DFT results

Compound	Space group	System	Theory	Remark	Deepest defect level measured from the nearest band edge [eV]	Donor energy level below the bottom of the conduction band [eV]
Bi3O2Se3	I4/mmm	interstitial H	a hydrogen-like model (on r2SCAN+rVV10's band mass)	a hydrogen-like estimate	0.00	0.00